Simulation summary

HSE06+D3(BJ) gives C6N6O3 [P63/m, no. 176] a volume of the conventional unit cell of 404.9 Å³ and a number of atoms in the cell of 30. r²SCAN gives Ga6Mn2Zr3 [Pmmn, no. 59] a unit cell volume of 373.8 Å³, a number of atoms in the cell of 22 and a volume per atom of 16.99 Å³. PET-OMat-S (machine-learned potential) predicts that pyrite O2Ti has a unit cell volume (Z = 4) of 117.6 Å³. r²SCAN+rVV10 predicts that CuIn5S8 [F-43m, no. 216] has a volume of the unit cell of 1220 Å³ and a number of atoms in the cell of 56. GFN1-xTB (tight binding) gives Ge5C3 [P-43m] a volume of the unit cell of 122.5 Å³ and a number of formula units Z of 1. r²SCAN+rVV10 predicts that Fe3Ge [Fm-3m, no. 225] has a unit cell volume (16 atoms) of 188.2 Å³. PET-OMat-S (machine-learned potential) predicts that Co5Mn2Ni [P4/mmm, no. 123] has a cell volume of 86.47 Å³ and a number of atoms in the cell of 8. SevenNet-0 (machine-learned potential) gives CdMg2S4Zn [Cm, no. 8] a conventional cell volume of 370.1 Å³ and a number of formula units Z of 2. PET-OMat-S+D3(BJ) (machine-learned potential) predicts that CdIn4Se8Zn [C2, no. 5] has a volume of the conventional unit cell of 773.0 Å³ and a number of formula units Z of 2. r²SCAN+SOC gives AuInSn [P2/m, no. 10] a unit-cell volume (6 atoms) of 138.4 Å³. PET-OMAD-S (machine-learned potential) predicts that Ag2HfZr3 [P4mm, no. 99] has a cell volume of 122.4 Å³, a number of formula units Z of 1 and a volume per atom of 20.40 Å³. PET-OMAD-S (machine-learned potential) gives LaIn2 [Imma] a volume of the conventional unit cell of 330.3 Å³ and a number of formula units Z of 4. r²SCAN predicts that FH2NZn [I4mm, no. 107] has a cell volume of 465.6 Å³, a number of formula units Z of 8 and a volume per atom of 11.64 Å³. PET-OMat-S (machine-learned potential) predicts that InAlSe2 [P4/mmm] has a volume of the conventional unit cell of 94.05 Å³ and a number of formula units Z of 1. PET-OMAD-S (machine-learned potential) gives MoTaW [Amm2, no. 38] a unit cell volume (12 atoms) of 193.5 Å³. MACE-MPA-0 (machine-learned potential) gives ordered Ge0.25Si0.75 [Pmma, no. 51] a cell volume V (8 atoms) of 168.4 Å³.